First-principles data

Formula & Symmetry & Method & Mean atomic volume [A^3/atom] \\
\hline
Hg$_{4}$NaSbSe$_{3}$ & P$\bar{4}$3m & r²SCAN+rVV10 & 29.0 \\